First-principles data

r²SCAN+rVV10 gives Pb3Bi2Te6 [R-3m] a conventional cell volume (hexagonal axes, 33 atoms) of 1139 Å³.